Computed values

trigonal AgScSe2 [#164], temperature: 300, carriers: holes, doping: 19 / r²SCAN / mobility of holes at 300 K by AMSET along the second-best axis: 83 cm²/(V s) / share of polar phonons in the pure crystal's scattering of holes at 300 K: 96 % / rate at which polar phonons scatter holes in the pure crystal at 300 K: 65.1 per ps / mobility with 10¹⁹ holes per cm³ at 300 K by AMSET: 54 cm²/(V s) / conductivity with 10¹⁹ holes per cm³ at 300 K by AMSET: 87 S/cm / peak power factor with holes at 300 K by AMSET along the best axis: 22.7 μW/(cm K²)